Simulation summary

calcium wolframate (space group I4_1/a, #88) / MACE-MPA-0 (machine-learned potential) / unit cell volume 328.9 Å³ / number of formula units Z 4
BeHg2Zn2Te5 (space group R3m, #160) / PET-OMat-S (machine-learned potential) / unit cell volume (hexagonal axes) 929.4 Å³ / number of atoms in the cell 30
fcc elemental lithium / r2SCAN / unit-cell volume 84.46 Å³ / number of atoms in the cell 4 / volume per atom 21.11 Å³
Mg2TiSiO6 (space group R3, #146) / PBE / cell volume V (hexagonal axes) 297.1 Å³ / number of atoms in the cell 30